- monoclinic Mg2Cd2STe3 (space group Cm, monoclinic), (001) biaxial strain, ε = -1.2%: LDA calculated smallest direct gap 1.093 eV
- orthorhombic In6AsSb5 (space group Pmm2, orthorhombic), constrained to the Ga6AsSb5 lattice: SCAN calculated smallest direct gap 0.378 eV
- Rb2SnSeTe (space group P21/m): HSE06 calculated smallest direct gap 1.591 eV, median energy of the optical transitions 3.994 eV
- rhombohedral CdMg2S2Se (space group R3m, rhombohedral): CAM-B3LYP calculated smallest direct gap 5.470 eV
- tetragonal Na2AgAsTe4 (space group I-4, tetragonal): DSH calculated smallest direct gap 1.135 eV
- orthorhombic Li2SiO3 (space group Cmc21, orthorhombic), (110) surface, film thickness 14.0 Å: HSE06@PBE calculated smallest direct gap 5.947 eV
- Mg2HfO4 (space group C2/m): r2SCAN calculated smallest direct gap 4.488 eV
- orthorhombic barium scandium oxide (Ba2Sc2O5) (space group Pbam, orthorhombic), pressure: 2 GPa: PBEsol calculated smallest direct gap 2.965 eV
- trigonal MgCd5Se4Te2 (space group P3m1, trigonal): HSE06 calculated smallest direct gap 1.091 eV
- In3GaAlP5 (space group Cm): HSE06 calculated smallest direct gap 1.977 eV
- tetragonal GaBP2 (space group P-4m2, tetragonal): HSE06 calculated smallest direct gap 1.509 eV
- tetragonal ZrO2, uniaxial [001] strain of +2%, laterally clamped: PBEsol calculated smallest direct gap 4.146 eV [experiment: ZrO2 (tetragonal, P42/nmc): smallest direct gap = 5.87 eV (film, nanostructure, 5 nm layers in Al2O3 nanolaminate, Al2O3 absorption subtracted, optical transmission and reflection)]